First-principles data

With r2SCAN, harmonic, at constant volume, we obtain for Pd8AgCs15I16Cl32 (Cm, No. 8) a harmonic heat capacity at 298 K by r2SCAN of 1728 J/(mol K).
Calculations on h-Al2Ti (biaxially strained by -3% in the (100) plane) with PBEsol+DMFT yield an electronic heat capacity coefficient γ of 3.681 mJ/(mol K²).
With DFT-r2SCAN, we obtain for glassy Ni57Fe33B10 (remark: a learned potential made the glass) a vibrational entropy at 300 K of 3.39 k_B per atom and a zero-point energy of 41.1 meV/atom.
Calculations on Ni6CuAl5 (Immm) with DFT-r2SCAN yield an energy above hull of 7 meV/atom, a cohesive energy of 4.72 eV/atom, a states at Fermi level of 0.47 per eV per atom, an unenhanced Sommerfeld coefficient of 13.2 mJ/(mol K²) and a density of 6.58 g/cm³.
Calculations on Mn (Pm-3n) with PBEsol+DMFT yield an electronic heat capacity coefficient γ of 7.942 mJ/(mol K²). Experiment gives Mn (α, I-43m) a Sommerfeld coefficient of 13.8 mJ/(mol K²).
With DFT-r2SCAN, we obtain for rhodium silicide (Rh3Si7) (Im-3m, No. 229) an energy above hull of 110 meV/atom, a cohesive energy of 5.31 eV/atom, a states at Fermi level of 0.019 per eV per atom, an unenhanced Sommerfeld coefficient of 0.4 mJ/(mol K²) and a density of 5.78 g/cm³.
Calculations on LuNiSn4 (Cmmm) with DFT-r2SCAN yield an energy above hull of 68 meV/atom, a cohesive energy of 3.94 eV/atom, a states at Fermi level of 0.37 per eV per atom, an unenhanced Sommerfeld coefficient of 5.28 mJ/(mol K²), a density of 8.67 g/cm³ and a formation energy with spin-orbit coupling of -0.269 eV/atom.
Calculations on V4IrNi3 (R-3m) (at 6 GPa) with PBEsol+DMFT yield an electronic heat capacity coefficient γ of 46.168 mJ/(mol K²).
With DFT-r2SCAN, we obtain for Ba3Mg2Ag4Zn2 intermetallic (P-3m1, No. 164) an energy above hull of 88 meV/atom, a cohesive energy of 2.34 eV/atom, a states at Fermi level of 0.61 per eV per atom, an unenhanced Sommerfeld coefficient of 15.9 mJ/(mol K²) and a density of 5.26 g/cm³.
Calculations on CdAsP (I212121, No. 24) with r2SCAN, quasi-harmonic to first order, at constant pressure, with the electrons' part, if any yield a heat capacity at constant pressure at 300 K by r2SCAN of 69.3 J/(mol K).
Calculations on B0.5Y0.32Al0.18O1.091N0.273 glass with r2SCAN+rVV10 (remark: a learned potential made the glass) yield a vibrational entropy at 300 K of 1.80 k_B per atom and a zero-point energy of 102 meV/atom.
Calculations on HfInN2 (P4/mmm) with DFT-PBEsol yield a mean linear thermal expansion coefficient at 300 K of 9.695 10⁻⁶/K, a mean Grüneisen parameter at 300 K of 2.068, a heat capacity at constant pressure at 300 K of 86.76 J/(mol K) and an entropy at 298.15 K of 100.36 J/(mol K).
With r2SCAN+rVV10, we obtain for In2Mg2SeS4 (P-3m1, No. 164) a vibrational entropy (50 K) of 32.4 J/(mol K), a vibrational entropy (100 K) of 93.6 J/(mol K), a vibrational entropy (200 K) of 202.5 J/(mol K), a vibrational entropy (298 K) of 280.8 J/(mol K), a vibrational entropy (600 K) of 430.2 J/(mol K) and a vibrational entropy (1000 K) of 543.6 J/(mol K).
With PBEsol+DMFT, we obtain for Zr3IrPdIn3 (P-6) an electronic heat capacity coefficient γ of 8.664 mJ/(mol K²).
With DFT-r2SCAN, we obtain for V2W3Mo3 (Immm) an energy above hull of 38 meV/atom, a cohesive energy of 6.34 eV/atom, a states at Fermi level of 0.48 per eV per atom, an unenhanced Sommerfeld coefficient of 8.96 mJ/(mol K²), a density of 12.91 g/cm³ and a formation energy with spin-orbit coupling of -0.060 eV/atom.
Calculations on ScIr7 intermetallic (Fm-3m, No. 225) with DFT-r2SCAN yield an energy above hull of 0.0 meV/atom, a cohesive energy of 7.13 eV/atom, a states at Fermi level of 0.62 per eV per atom, an unenhanced Sommerfeld coefficient of 11.76 mJ/(mol K²), a density of 19.86 g/cm³ and a formation energy with spin-orbit coupling of -0.386 eV/atom.
With PBEsol+DMFT, we obtain for ZrTiPd intermetallic (P4/nmm, No. 129) (biaxially strained by -0.8% in the (001) plane) an electronic heat capacity coefficient γ of 8.871 mJ/(mol K²).
Calculations on barium vanadium oxide (BaV4O9) (Pmmn, No. 59) with PBEsol+DMFT yield an electronic heat capacity coefficient γ of 101.19 mJ/(mol K²).
With PBEsol+DMFT, we obtain for Ni4Rh3PdAs2P2 (I4mm, No. 107) an electronic heat capacity coefficient γ of 9.78 mJ/(mol K²).
With r2SCAN+rVV10, we obtain for La2Sn3Bi3 intermetallic (Pmmm, No. 47) an energy above hull of 62 meV/atom, a cohesive energy of 3.91 eV/atom, a states at Fermi level of 0.70 per eV per atom, an unenhanced Sommerfeld coefficient of 13.28 mJ/(mol K²), a density of 8.99 g/cm³ and a formation energy with spin-orbit coupling of -0.598 eV/atom.
With r2SCAN+rVV10, we obtain for cesium zinc zirconium telluride (CsZnZrTe3) (P21/m, No. 11) an energy above hull of 35 meV/atom, a cohesive energy of 3.64 eV/atom, a states at Fermi level of 0.13 per eV per atom, an unenhanced Sommerfeld coefficient of 1.86 mJ/(mol K²), a density of 5.40 g/cm³ and a formation energy with spin-orbit coupling of -0.971 eV/atom.
With DFT-r2SCAN, we obtain for Rh7Sb (Fm-3m) an energy above hull of 18 meV/atom, a cohesive energy of 5.20 eV/atom, a states at Fermi level of 1.03 per eV per atom, an unenhanced Sommerfeld coefficient of 19.44 mJ/(mol K²), a density of 12.14 g/cm³ and a formation energy with spin-orbit coupling of -0.119 eV/atom.
Calculations on Fe3CoAl4 intermetallic (P4/mmm, No. 123) (external pressure of 8 GPa) with PBEsol+DMFT yield an electronic heat capacity coefficient γ of 32.712 mJ/(mol K²).
Calculations on calcium titanium niobium nitride (Ca3TiNb3N8) (R-3m, No. 166) with DFT-r2SCAN yield an energy above hull of 41 meV/atom, a cohesive energy of 5.94 eV/atom, a states at Fermi level of 0.17 per eV per atom, an unenhanced Sommerfeld coefficient of 5.9 mJ/(mol K²) and a density of 4.95 g/cm³.
With DFT-r2SCAN, we obtain for MoCrNi14 intermetallic (P4/mmm, No. 123) an energy above hull of 38 meV/atom, a cohesive energy of 4.62 eV/atom, a states at Fermi level of 1.17 per eV per atom, an unenhanced Sommerfeld coefficient of 44.2 mJ/(mol K²) and a density of 9.22 g/cm³.
With DFT-r2SCAN, we obtain for Y4Mg3Ru2 intermetallic (P2/m, No. 10) an energy above hull of 58 meV/atom, a cohesive energy of 4.01 eV/atom, a states at Fermi level of 0.68 per eV per atom, an unenhanced Sommerfeld coefficient of 14.40 mJ/(mol K²) and a density of 4.64 g/cm³.
Calculations on sodium lithium aluminum telluride (NaLiAl2Te4) (I-4, No. 82) with r2SCAN+rVV10 yield a vibrational entropy (50 K) of 60.0 J/(mol K), a vibrational entropy (100 K) of 128.8 J/(mol K), a vibrational entropy (200 K) of 232.8 J/(mol K), a vibrational entropy (298 K) of 304.8 J/(mol K), a vibrational entropy (600 K) of 438.4 J/(mol K) and a vibrational entropy (1000 K) of 539.2 J/(mol K).
Calculations on La2PdPt3Ga2 intermetallic (P3m1, No. 156) with DFT-r2SCAN yield an energy above hull of 39 meV/atom, a cohesive energy of 5.37 eV/atom, a states at Fermi level of 0.44 per eV per atom, an unenhanced Sommerfeld coefficient of 8.24 mJ/(mol K²), a density of 11.11 g/cm³ and a formation energy with spin-orbit coupling of -1.010 eV/atom.
Calculations on Cu2NiO3 (Pmmn) with r2SCAN+U yield a vibrational entropy (50 K) of 6.6 J/(mol K), a vibrational entropy (100 K) of 28.8 J/(mol K), a vibrational entropy (200 K) of 80.4 J/(mol K), a vibrational entropy (298 K) of 124.8 J/(mol K), a vibrational entropy (600 K) of 217.8 J/(mol K) and a vibrational entropy (1000 K) of 291.6 J/(mol K).
With DFT-r2SCAN, we obtain for lanthanum copper aluminum silicide (La2Cu4AlSi3) (P-4m2, No. 115) an energy above hull of 23 meV/atom, a cohesive energy of 4.67 eV/atom, a states at Fermi level of 0.35 per eV per atom, an unenhanced Sommerfeld coefficient of 8.1 mJ/(mol K²) and a density of 6.17 g/cm³.
Calculations on yttrium platinum arsenide (YPtAs) (P63/mmc, No. 194) with DFT-r2SCAN yield a vibrational entropy (50 K) of 17.7 J/(mol K), a vibrational entropy (100 K) of 48.3 J/(mol K), a vibrational entropy (200 K) of 91.8 J/(mol K), a vibrational entropy (298 K) of 120.0 J/(mol K), a vibrational entropy (600 K) of 171.3 J/(mol K) and a vibrational entropy (1000 K) of 209.1 J/(mol K).
With PBEsol+DMFT, we obtain for Ni2Ru (P2/m) (on the lattice of Ni2Cu) an electronic heat capacity coefficient γ of 12.486 mJ/(mol K²).